DFT results

[vdW-DF-cx] Ti2Bi2N (space group R-3m): unit-cell volume (hexagonal axes) = 288.0 Å³, number of formula units Z = 3, volume per atom = 19.20 Å³
[DFT-PBEsol] pyrite-type GeN2 (space group Pa-3): unit-cell volume = 103.0 Å³, number of formula units Z = 4
[DFT (LDA)] CdAl2SnO6 (space group P-6m2): unit-cell volume = 119.2 Å³, number of formula units Z = 1, volume per atom = 11.92 Å³
[PET-OMat-S (machine-learned potential)] RuCo (space group Pmma): unit-cell volume = 48.47 Å³, number of atoms in the cell = 4
[DFT (r2SCAN)] GdRh6InB2 (space group Fm-3m): unit-cell volume (40 atoms) = 572.4 Å³
[WC] alpha-titanium: unit-cell volume = 33.42 Å³, number of atoms in the cell = 2, volume per atom = 16.71 Å³
[DFT (r2SCAN)] LaRhNiSnSb (space group P4/nmm): unit-cell volume = 206.6 Å³, number of formula units Z = 2
[DFT-PBEsol] AgNi3Al4 (space group Cmmm): unit-cell volume = 203.5 Å³, number of atoms in the cell = 16
[hybrid DFT (HSE06)] MgAlCrO4 spinel (space group Imma): unit-cell volume (28 atoms) = 276.1 Å³, volume per atom = 9.860 Å³
[DFT (LDA)] strontium peroxide (space group Cmcm): unit-cell volume = 196.9 Å³, number of atoms in the cell = 12, volume per atom = 16.41 Å³
[r2SCAN+U+rVV10] Na3MnIn3Cl8 (space group R-3m): unit-cell volume (hexagonal axes, 45 atoms) = 1210 Å³, volume per atom = 26.89 Å³
[DFT (r2SCAN)] Mn3Co3B2 (space group Amm2): unit-cell volume (16 atoms) = 162.4 Å³